{"compound": "triclinic PH4Cl3", "space_group": "P-1, no. 2", "method": "r2SCAN+D4", "unit cell volume [Å³]": 261.0, "number of atoms in the cell": 16}
{"compound": "Cd4Se3Te", "space_group": "Cm", "method": "bond-order (force field)", "unit cell volume (16 atoms) [Å³]": 464.5}